DFT results

r2SCAN+rVV10 predicts that AsSe2 (C2) has a total-energy difference E(nonpolar reference) − E(polar) of 22.0 meV/atom.